Computed values

When monoclinic B1 S2 (#14) is calculated with r2SCAN+rVV10, the splitting of the top two valence bands is 0.04 eV.
We ran DFT (PBEsol) on substitutional Fe on the Cr site (Fe_Cr) in cubic Al1 Cr6 P1 (#200) (sublattice concentration 1/24) and found that its electronic DOS in a window of about ±0.4 eV centered on the Fermi energy is 0.748 states/eV per atom.
When a vacancy–C defect pair (V_O–C_O) in β-Ga2O3 (#12) is calculated with hybrid DFT (HSE06) (remark: the host may rearrange around C_O–v_O(+4)), the total magnetic moment in charge state +4 is 0 μB.
When hexagonal Mg1 Rh6 Si4 (#187) is calculated with DFT (r2SCAN), the mean net atomic charge of Mg from Bader analysis is 1.65 e, the mean net atomic charge of Rh from Bader analysis is -0.82 e and the mean net atomic charge of Si from Bader analysis is 0.81 e.
When tetragonal Co1 Fe6 (#139) is calculated with DFT (r2SCAN), the fractional change in magnetic moment per fractional change in volume is 0.52.
We ran DFT (r2SCAN) on monoclinic Ca4 Cu1 (#12) and found that its B_0 is 21 GPa.
We ran DFT (r2SCAN) on amorphous Co45Fe28B22Sc5 (remark: a learned potential made the glass) and found that its harmonic phonon specific heat at 100 K is 0.231 J/(g K), its harmonic phonon specific heat at 150 K is 0.331 J/(g K), its harmonic phonon specific heat at 200 K is 0.392 J/(g K), its harmonic phonon specific heat at 250 K is 0.430 J/(g K), its harmonic phonon specific heat at 300 K is 0.456 J/(g K) and its harmonic phonon specific heat at 400 K is 0.486 J/(g K).
When 1L-InSe on a Mg (0001) electrode is calculated with r2SCAN+rVV10 (remark: the sheet didn't stay whole), the W_ad (unrelaxed) is 1.00 J/m2, the height of the monolayer above the substrate surface is 2.73 Å, the WF of the contact is 3.85 eV and the vacuum level shift on adding the 2D layer is 0.666 eV.